Simulation summary

Task: estimate the GGA-PBEsol result for Ta<sub>2</sub>O<sub>5</sub> (C2/m).
Answer: lowest optical phonon at the zone centre (negative if imaginary) 95.15 cm⁻¹, mean linear thermal expansion coefficient at 300 K -5.811 10⁻⁶/K, mean Grüneisen parameter at 300 K -0.201, heat capacity at constant pressure at 300 K 131.53 J/(mol K) and entropy at 298.15 K 161.14 J/(mol K)
When Ta2O5 (phase not stated) is measured, the linear thermal expansion coefficient is 0.8 10⁻⁶/K (300 to 673 K), the heat capacity is 133.2 J/(mol K) and the standard entropy is 143.2 J/(mol K) (298 K).

Task: estimate the GGA-PBEsol result for BeO (Pm-3n).
Answer: lowest optical phonon at the zone centre (negative if imaginary) 323.1 cm⁻¹, mean linear thermal expansion coefficient at 300 K 3.835 10⁻⁶/K, mean Grüneisen parameter at 300 K 0.751, heat capacity at constant pressure at 300 K 26.94 J/(mol K) and entropy at 298.15 K 16.350 J/(mol K)
Experimentally, BeO (P63mc) has a linear thermal expansion coefficient of 7.6 10⁻⁶/K (ceramic, 298 to 423 K), a Grüneisen parameter of 1.27 and a heat capacity of 25.4 J/(mol K) (298.15 K). Experimentally, BeO (alpha, P63mc) has a standard entropy of 13.77 J/(mol K) (298.15 K).